Au₅Sn in R32, Li incorporated on the Au sublattice (next to 10 Au and 2 Sn), 1 in 20 by HSE06 hybrid DFT → substitution energy -1.27 eV
A15 Nb₃Ge, Sb incorporated on the Nb sublattice, 1 in 24 by optB88-vdW (remark: doubtful: it includes the strain energy of another functional's geometry) → substitution energy 0.64 eV
Pt₃In₂ in P6₃/mmc, Ge incorporated on the In sublattice (site 1 of 3), 1 in 16 by r²SCAN+SOC (remark: doubtful: it includes the strain energy of another functional's geometry) → substitution energy 0.59 eV
epsilon-FeSi, vanadium incorporated on the Si sublattice, 1 in 16 by GGA-PBEsol (remark: doubtful) → substitution energy 0.87 eV
Ni₆AuIn₃Sn₂ in Pmm2, Ga incorporated on the Sn sublattice (site 1 of 2), 1 in 4 by r2SCAN meta-GGA → substitution energy -0.10 eV
SrBi₂O₆ in P3̄1m, Cu incorporated on the Bi sublattice, 1 in 6 by SCAN+rVV10 (remark: doubtful: it includes the strain energy of another functional's geometry) → substitution energy 3.24 eV
Sr2SnO4 in P42/ncm, Ge substituting for Sn, 1 in 4 by r2SCAN meta-GGA (remark: doubtful: this method may have relaxed the cell to another structure than the given one) → substitution energy 0.04 eV
Sc₃Cu₂Zn₃ in P6̄2m, Hg incorporated on the Zn sublattice, 1 in 9 by r²SCAN+SOC → substitution energy -0.37 eV
Fe₄CoPt₃ in C2/m, Pd incorporated on the Pt sublattice (next to 4 Co and 8 Fe), 1 in 12 by BEEF-vdW → substitution energy 0.49 eV
2H-YCuO₂, In incorporated on the Cu sublattice, 1 in 8 by SevenNet-l3i5 (machine-learned potential) → substitution energy 0.30 eV
sodalite-type Ca₄Al₆O₁₃, Hg incorporated on the Al sublattice, 1 in 12 by r2SCAN meta-GGA (remark: doubtful) → substitution energy 10.23 eV
ordered Mg₀.₇₅Hg₀.₂₅S in Cmmm, P incorporated on the S sublattice (next to 2 Hg and 4 Mg), 1 in 16 by SevenNet-0+D3(BJ) (machine-learned potential) → substitution energy 1.89 eV
InAlP2 in Cm, Ge substituting for P (site 1 of 6), 1 in 18 by r2SCAN meta-GGA (remark: doubtful) → substitution energy 1.90 eV
Hf₄NiSn in P4/mcc, Bi incorporated on the Sn sublattice, 1 in 4 by BEEF-vdW → substitution energy 0.80 eV
In3AlN2As2 in Cm, Sn substituting for In (next to 1 N), 1 in 12 by GGA-PBEsol → substitution energy 0.14 eV
In₂S in R3̄m, Cd incorporated on the In sublattice (3-fold site), 1 in 16 by GGA-PBEsol → substitution energy -0.11 eV
Ti₆AuGa₅ in Immm, Sc incorporated on the Ti sublattice (next to 2 Au, 6 Ga and 4 Ti), 1 in 18 by HSE06 hybrid DFT (remark: doubtful: it includes the strain energy of another functional's geometry) → substitution energy 0.05 eV
La₂O₃ in R3̄, Sr incorporated on the La sublattice (site 2 of 3), 1 in 12 by WC (remark: doubtful: it includes the strain energy of another functional's geometry) → substitution energy 3.42 eV
Ti₃Ni₄ in R3̄, Fe incorporated on the Ni sublattice (8-fold site), 1 in 16 by SOGGA11 (remark: doubtful: it includes the strain energy of another functional's geometry) → substitution energy 0.08 eV
In₄P₂AsSb in I4̄, Se incorporated on the P sublattice (site 1 of 2), 1 in 10 by HSE06 hybrid DFT (remark: doubtful: it includes the strain energy of another functional's geometry) → substitution energy -0.09 eV
AgAl3As2Te2 in P-4m2, I substituting for Te, 1 in 8 by DFT-LDA (remark: doubtful: it includes the strain energy of another functional's geometry) → substitution energy 0.67 eV
VMo7 in P4/mmm, Cr substituting for V, 1 in 4 by GGA-PBEsol → substitution energy 0.77 eV
TiRhCu2 in I4/mmm, Sc substituting for Ti, 1 in 9 by MACE-MPA-0 (machine-learned potential) → substitution energy -0.35 eV
rhombohedral GeTe, Ti incorporated on the Ge sublattice, 1 in 16 by r2SCAN meta-GGA → substitution energy -0.88 eV
rhombohedral perovskite LaCuO₃, Re incorporated on the Cu sublattice, 1 in 8 by GGA-PBEsol (remark: doubtful: two programs disagree under PBEsol) → substitution energy -4.80 eV
FeCo₃Si₄ in R3, Ga incorporated on the Si sublattice (next to 6 Co, 1 Fe and 6 Si), 1 in 16 by r2SCAN meta-GGA → substitution energy 0.36 eV
La₂Pd₂Cu in C2/m, Ag incorporated on the Cu sublattice, 1 in 6 by r2SCAN meta-GGA → substitution energy -0.23 eV
SrRh2As2 in I4/mmm, Sn substituting for As, 1 in 10 by GGA-PBEsol → substitution energy 0.52 eV
Cd3Zn3S2Se4 in Pm, Te substituting for S (next to 2 Cd and 2 Zn), 1 in 4 by r²SCAN+rVV10 → substitution energy 1.18 eV
ZrMo2VS8 in Imm2, W substituting for Mo, 1 in 4 by PET-OMat-S (machine-learned potential) (remark: doubtful: it includes the strain energy of another functional's geometry) → substitution energy 0.19 eV
MgB₄ in Pnma, Pd incorporated on the Mg sublattice, 1 in 8 by HSE06 hybrid DFT (remark: doubtful) → substitution energy 2.03 eV
GaBP₂ in Pmc2₁, Ge incorporated on the Ga sublattice, 1 in 8 by r²SCAN+SOC → substitution energy 1.68 eV